Computed values

Within DFT-PBEsol, AgRh (space group P4/mmm, no. 123) (remark: doubtful: the cell and its end members may not have kept one structure) is found to have a mixing enthalpy (reference states: Rh and Ag, both in space group Fm3̄m) of 356.2 meV/atom.